Calculated properties

r2SCAN predicts that tau-Co₂₀Al₃B₆ has a mean coefficient of linear thermal expansion at 100 K of 5.8 ppm/K, a mean coefficient of linear thermal expansion at 200 K of 10.4 ppm/K, a mean coefficient of linear thermal expansion at 300 K of 12.3 ppm/K, a mean coefficient of linear thermal expansion at 400 K of 13.3 ppm/K, a mean coefficient of linear thermal expansion at 500 K of 13.8 ppm/K and a mean coefficient of linear thermal expansion at 700 K of 14.4 ppm/K. r²SCAN+rVV10 predicts that Al2SbAs in I-42d has a mean coefficient of linear thermal expansion at 1000 K of 5.5 ppm/K and a mean coefficient of linear thermal expansion at 1300 K of 5.5 ppm/K.